Simulation summary

* monoclinic Ag2In2SiSe6 (Cc, no. 9): r²SCAN+rVV10 and r²SCAN elastic constant (C11) 63.7 GPa, elastic constant (C12) 28.7 GPa, elastic constant (C13) 20.2 GPa, elastic constant (C22) 51.9 GPa, elastic constant (C23) 26.4 GPa, elastic constant (C33) 62.9 GPa